Simulation summary

Task: estimate the DFT-PBEsol result for ordered Mo0.5W0.5SiC2 [P3m1].
Answer: cell volume 90.98 Å³, number of atoms in the cell 8 and volume per atom 11.37 Å³

Task: estimate the MACE-MPA-0 (machine-learned potential) result for TiVCrMn [F-43m].
Answer: unit-cell volume (16 atoms) 206.0 Å³ and volume per atom 12.87 Å³

Task: estimate the r2SCAN+D4 result for monoclinic Cu2GeS3 [Cc].
Answer: unit cell volume (24 atoms) 433.0 Å³

Task: estimate the MS1 result for tantalum diantimonide [I4/mmm].
Answer: unit-cell volume 126.0 Å³ and number of atoms in the cell 6

Q: What does DFT-PBEsol give for Rb2MgCl4 [I4/mmm]?
A: The volume of the conventional unit cell is 395.8 Å³ and the number of formula units Z is 2.

Q: What does DFT (r2SCAN) give for LiGe [I4_1/amd]?
A: The volume of the conventional unit cell (8 atoms) is 126.8 Å³.

Q: What does Stillinger-Weber (force field) give for Cd5S4Se [R3m]?
A: The cell volume V (hexagonal axes, 30 atoms) is 761.6 Å³.

Task: estimate the hybrid DFT (HSE06) result for ordered RbBaAs0.5Sb0.5 [P4mm].
Answer: cell volume V 287.6 Å³ and number of atoms in the cell 6

Task: estimate the DFT-PBEsol result for Ga8ScCa [C2/m].
Answer: cell volume (20 atoms) 382.7 Å³

Q: What does DFT-PBEsol give for β-lithium orthophosphate?
A: The cell volume V (16 atoms) is 154.4 Å³.

Q: What does DFT (r2SCAN) give for Zn3Rh4Mn [Pmmm]?
A: The unit cell volume is 107.2 Å³, the number of atoms in the cell is 8 and the volume per atom is 13.40 Å³.

Q: What does DFT (r2SCAN) give for ordered In0.25Ga0.25Al0.5Sb [I-4]?
A: The unit-cell volume (16 atoms) is 490.0 Å³.

Q: What does DFT (r2SCAN) give for YbAu2Si2 [I4/mmm]?
A: The unit cell volume (Z = 2) is 184.8 Å³.

Q: What does SevenNet-l3i5 (machine-learned potential) give for ordered Ba0.5Sr0.5ZrO3 [Cmmm]?
A: The cell volume V (20 atoms) is 299.5 Å³ and the volume per atom is 14.98 Å³.

Task: estimate the DFT (r2SCAN) result for ScIn5Y2N8 [Pm].
Answer: cell volume (16 atoms) 208.3 Å³

Task: estimate the DFT (r2SCAN) result for alpha-tungsten monoboride [I4_1/amd].
Answer: volume of the conventional unit cell 165.9 Å³ and number of formula units Z 8

Q: What does DFT (r2SCAN) give for Al2GaRh [P4_2/mnm]?
A: The unit cell volume (Z = 4) is 271.7 Å³ and the volume per atom is 16.98 Å³.

Q: What does DFT-PBE give for ordered AlAs0.25P0.5Sb0.25 [Cm]?
A: The unit-cell volume (16 atoms) is 377.6 Å³ and the volume per atom is 23.60 Å³.

Task: estimate the BEEF-vdW result for Ni3Sn [P63/mmc].
Answer: unit-cell volume 105.4 Å³ and number of atoms in the cell 8

Q: What does rev-vdW-DF2 give for InAl3AsBi3 [R3m]?
A: The unit cell volume (hexagonal axes) is 773.6 Å³ and the number of atoms in the cell is 24.

Q: What does DFT-PBEsol give for Li2SiS3 [Cmc21]?
A: The cell volume is 461.7 Å³, the number of atoms in the cell is 24 and the volume per atom is 19.24 Å³.

Task: estimate the rVV10 result for 1T-hafnium(IV) selenide [P-3m1].
Answer: volume of the unit cell (3 atoms) 77.30 Å³

Task: estimate the r2SCAN+rVV10 result for CdI2-type hafnium(IV) sulfide.
Answer: volume of the conventional unit cell 66.78 Å³, number of formula units Z 1 and volume per atom 22.26 Å³

Q: What does DFT (r2SCAN) give for Sn2RuMg [Cmcm]?
A: The volume of the conventional unit cell (Z = 4) is 317.4 Å³.

Task: estimate the optB86b-vdW result for Ac [Fm-3m].
Answer: volume of the conventional unit cell 173.4 Å³, number of atoms in the cell 4 and volume per atom 43.35 Å³

Task: estimate the DFT-PBE result for pyrite-type cobalt ditelluride.
Answer: unit cell volume (12 atoms) 253.8 Å³

Task: estimate the WC result for niobium monophosphide [Fm-3m].
Answer: unit cell volume 127.5 Å³ and number of formula units Z 4

Task: estimate the PW91 result for B2 TiRu.
Answer: unit cell volume (Z = 1) 29.25 Å³

Task: estimate the DFT (r2SCAN) result for TlPdLu [P-62m].
Answer: cell volume 190.3 Å³ and number of formula units Z 3

Task: estimate the DFT (r2SCAN) result for Co2MnTa [Fm-3m].
Answer: unit cell volume 210.6 Å³ and number of formula units Z 4

Task: estimate the r2SCAN+rVV10 result for Ag6BiCl12 [R-3].
Answer: unit cell volume (hexagonal axes) 1529 Å³ and number of formula units Z 3

Task: estimate the DFT-PBEsol result for yttrium tritelluride [Cmcm].
Answer: volume of the conventional unit cell (16 atoms) 466.1 Å³